Simulation summary

CaNi2GeAs in I4mm; r2SCAN meta-GGA; reflectance at a wavelength of 450 nm: 45 %; reflectance at a wavelength of 550 nm: 37 %; reflectance at a wavelength of 633 nm: 41 %; reflectance at a wavelength of 650 nm: 40 %
Ca5Zn2Sb in I4/mcm; r2SCAN meta-GGA; 11 component of the elastic stiffness tensor in Voigt notation: 54.3 GPa; 12 component of the elastic stiffness tensor in Voigt notation: 19.9 GPa; 13 component of the elastic stiffness tensor in Voigt notation: 29.3 GPa; 33 component of the elastic stiffness tensor in Voigt notation: 35.8 GPa; 44 component of the elastic stiffness tensor in Voigt notation: 27.0 GPa; 66 component of the elastic stiffness tensor in Voigt notation: 15.7 GPa
ordered Rb0.5K0.5SnSb in P3m1; HSE06 hybrid DFT; theoretical band gap: 0.72 eV
MnZn3Te2Se2 in Cmm2, on the lattice of MnNi3Te2Se2; DFT (PBEsol); θ_D^el: 274.3 K
monoclinic zirconia in P2_1/c, Si–Mg complex (Si_Zr–Mg_Zr); HSE06 hybrid DFT (remark: some electrons of Mg_Zr–Si_Zr(-3) may be the host's own; shallow levels aren't counted); most negative stable charge state: -3 e
Sn2As2Se5 in P-3m1; r2SCAN+rVV10 shifted to the HSE06 gap; refractive index extrapolated to infinite wavelength: 6.37; ion-clamped dielectric constant: 40.6; refractive index at 589 nm: 5.14; birefringence in the long-wavelength limit: 0.700; Δn(589 nm): 1.646; direct optical absorption onset E_onset at 1 μm⁻¹: 0.52 eV
amorphous Al2O3, N on O's site, mean over sites; HSE06 hybrid DFT (remark: this method missed its lab check; a learned potential made the glass); vertical CTL (0 → -1) vs. VBM: 3.98 eV; vertical CTL (0 → -1) depth from the CBM: 1.48 eV; vertical CTL (-1 → 0) vs. VBM: 0.84 eV; vertical CTL (-1 → 0) depth from the CBM: 4.61 eV
ordered Ba0.5Sr0.5Zn2 in Imm2; TM; density of states within about 0.2 eV of the Fermi energy: 0.621 states/eV per atom
PtS6Br2 in P-1; r2SCAN+rVV10; theoretical smallest direct band-gap energy E_g,dir: 1.56 eV; theoretical band gap including spin-orbit coupling: 1.53 eV
Ni2Rh9Cu in P4/mmm; r2SCAN meta-GGA; ħω_p: 6.10 eV; Fermi velocity v_F (rms): 4.52 ×10⁵ m/s; ρλ: 6.77 ×10⁻¹⁶ Ω m²; lowest plasma frequency ω_p: 5.68 eV; maximum Drude plasma frequency: 6.30 eV; product of resistivity and electron mean free path along the most favourable axis: 6.18 ×10⁻¹⁶ Ω m²
Ca2LaMgN in P4/mmm; r2SCAN+rVV10; bare conduction-electron plasma energy E_p: 2.25 eV; minimum unscreened ħω_p over polarizations: 2.05 eV; lowest plasmon excitation energy: 7.08 eV; solar absorptance of an opaque sample: 55 %; light transmittance τ_v of a 10 nm layer: 36 %; bandwidth of hyperbolic dispersion: 0.00 eV
Cd4P7Te in P1, close pair; r2SCAN meta-GGA; lattice constant a: 7.572 Å; cell parameter along the b axis: 7.706 Å; unit cell dimension c: 10.14 Å; minimum Te–Te separation: 3.554 Å
Hf5TeSe7 in Cm; r2SCAN meta-GGA; density ρ: 8.430 g/cc; mean NN distance: 2.684 Å; lattice constant a: 12.60 Å; cell parameter along the b axis: 7.539 Å; unit cell dimension c: 9.040 Å; angle between the a and c axes of the conventional cell: 133.8 °
CsCdTiCl6 in C2; r2SCAN+U+rVV10; distance to the convex hull: 47 meV/atom; density ρ: 2.91 g/cc
Mn5Ga2Si in I4/mmm; r2SCAN meta-GGA; m(Ga): -0.11 μ_B; m(Si): -0.10 μ_B
La4SiO8 in Pnma, at 300 K; r2SCAN meta-GGA; phonon frequency below which 50% of the heat is carried: 60 cm⁻¹; phonon frequency below which 90% of the heat is carried: 256 cm⁻¹